First-principles data

DFT (r2SCAN) run on Ba7Ga10 [R-3m, No. 166] finished: net magnetic moment = 0.04 μB/atom